Pa2La2O7 in Fd-3m by DFT-r2SCAN → calculated least direct gap with spin-orbit coupling 0.24 eV
double perovskite TaAlCa2O6 by DFT-r2SCAN → calculated least direct gap with spin-orbit coupling 4.76 eV
ReRb3O5 in P3121 by DFT-r2SCAN → calculated least direct gap with spin-orbit coupling 3.18 eV
SnZr2Tl2Se6 in C2/m by r2SCAN+rVV10 → calculated least direct gap with spin-orbit coupling 1.40 eV
PtBiSbO6 in P-31c by DFT-r2SCAN → calculated least direct gap with spin-orbit coupling 1.70 eV
TiTl2BrCl5 in I4mm by r2SCAN+rVV10 → calculated least direct gap with spin-orbit coupling 2.00 eV
AgTl2RbBr4 in Cmcm by r2SCAN+rVV10 → calculated least direct gap with spin-orbit coupling 2.61 eV
TaF5 in P21/c by r2SCAN+rVV10 → calculated least direct gap with spin-orbit coupling 6.16 eV
ThPbCs2S4 in P2/m by r2SCAN+rVV10 → calculated least direct gap with spin-orbit coupling 2.33 eV
Sn3CaI8 in R-3m by r2SCAN+rVV10 → calculated least direct gap with spin-orbit coupling 1.89 eV
BiAgF4 in I41/amd by DFT-r2SCAN → calculated least direct gap with spin-orbit coupling 2.87 eV
ZnRbI3 in Cmc21 by r2SCAN+rVV10 → calculated least direct gap with spin-orbit coupling 3.24 eV
AgBi5Se8 in F-43m by r2SCAN+rVV10 → calculated least direct gap with spin-orbit coupling 1.03 eV
K6TeBr4 in Cmcm by r2SCAN+rVV10 → calculated least direct gap with spin-orbit coupling 1.88 eV
PbSO3 in Pnma by DFT-r2SCAN → calculated least direct gap with spin-orbit coupling 3.59 eV
Tl2H2Se in C2/m by r2SCAN+rVV10 → calculated least direct gap with spin-orbit coupling 1.52 eV